Crystal & Space group & Theory & σ_abs/V for a small spherical nanoparticle in water at λ = 400–700 nm [μm²/μm³] & σ_abs/V for a small spherical nanoparticle in water at λ = 700–1350 nm [μm²/μm³] \\
\hline
Ni3RhAs8 & P2/m & DFT-r2SCAN & 9.0 & 3.9 \\